- gallium oxide (01-12) (R-3c)/InGaN2 (010) (Pmc21) [wurtzite (10-10)] interface: r2SCAN+rVV10 work per unit area to separate the interface into two free surfaces 1.53 J m-2, shortest interfacial contact distance 1.96 Å, interface dipole barrier 0.21 eV
- Si2Sb2TeSe5 in #1: r2SCAN+D3(BJ) lowest zone-centre optic mode frequency (negative when imaginary) 39.53 1/cm
- skippenite (Bi2TeSe2), (0001) face: r2SCAN+D4 surface energy σ 0.13 J m-2
- TbMg (110) (Pm-3m)/lead telluride (110) (Fm-3m) interface: r2SCAN+rVV10 shortest interfacial contact distance 2.99 Å
- lanthanum oxide (0001) (P-3m1)/RbErO2 (0001) (R-3m) interface: r2SCAN+rVV10 with HSE06 band edges (remark: 4f levels left out) VBO (film − the substrate) -3.69 eV, CBO (film − the substrate) -3.50 eV
- TiFeRh2 in P4/mmm: r²SCAN 3d orbital population per Ti atom (occupied states) 2.8, centre of gravity of the occupied Ti 3d states with respect to the Fermi energy -2.75 eV, 3d orbital population per Fe atom (occupied states) 6.5, centre of gravity of the occupied Fe 3d states with respect to the Fermi energy -3.49 eV, 4d orbital population per Rh atom (occupied states) 8.4, centre of gravity of the occupied Rh 4d states with respect to the Fermi energy -3.15 eV
- Cd3SbI3 in #6: r²SCAN mean distance d_avg of the 4 nearest atoms from the Cd site 2.877 Å
- NiCuZn2 in P4/mmm: r²SCAN imaginary part of the interband dielectric function at 0.5 eV 45, imaginary part of the interband dielectric function at 0.75 eV 27, imaginary part of the interband dielectric function at 1 eV 19, imaginary part of the interband dielectric function at 1.25 eV 14, imaginary part of the interband dielectric function at 1.5 eV 13, imaginary part of the interband dielectric function at 2 eV 9.2
- chalcopyrite AlCuSe2 in #122: GGA-PBEsol lattice parameter along the a axis 5.554 Å, c 11.03 Å, D_calc 4.852 g/cm3, avg. NN distance r_NN 2.395 Å [experiment: a = 5.6 Å (chalcopyrite, 300 K), density = 4.7 g/cm³ (chalcopyrite)]
- columbite-type MgV2O6 in Pbcn, holes: r2SCAN+SOC thermopower at room temperature for a doping level of 1e+18 cm⁻³ 666 μV K⁻¹, thermopower at room temperature for a doping level of 1e+19 cm⁻³ 468 μV K⁻¹, thermopower at room temperature for a doping level of 1e+20 cm⁻³ 274 μV K⁻¹, thermopower at room temperature for a doping level of 1e+21 cm⁻³ 114 μV K⁻¹
- Mo3V(010) slab in #71, 8.7 Å thick layer: HSE (remark: doubtful: it includes the strain energy of another functional's geometry) surface energy σ 3.22 J m-2
- L12 Zn3Nb in #221: r²SCAN avg. Bader vol. (Nb) 15.5 Å3, avg. Bader vol. (Zn) 14.6 Å3